Simulation summary

At the r²SCAN level, triclinic Ni7Pt2Rh (No. 2) shows a Fermi-level density of states of 0.92 per eV per atom.